Simulation summary

the copper bismuth zirconium sulfide CuBiZrS4 (Imma) was studied in HSE, where its calculated Eg equals 0.99 eV. Within r²SCAN, the manganese iron copper nitride Mn2FeCuN (P4/mmm) is found to have a free-carrier plasma frequency of 3.28 eV, a root-mean-square Fermi velocity of 3.25 ×10⁵ m/s, a ρ0 × λ of 17.9 ×10⁻¹⁶ Ω m², a smallest principal plasma frequency of 3.23 eV, a largest principal plasma frequency of 3.38 eV and a product of resistivity and electron mean free path along the most favourable axis of 15.2 ×10⁻¹⁶ Ω m². the Ta-Cu compound Ta2Cu (I4/mcm) was studied in r²SCAN, where its ρ equals 14.86 g/cm3, its formation energy ΔEcp relative to the most competing phases equals 35 meV atom⁻¹, its cohesive energy Ec equals 6.57 eV atom⁻¹ and its density of states at the Fermi level equals 0.62 per eV per atom. Magnesium vacancy migration in magnesium titanium oxide Mg2TiO4 (P4_122) (ion charge: 2, path: the easiest) was studied in HSE06 on a learned potential's paths, where its barrier height for migration equals 0.80 eV.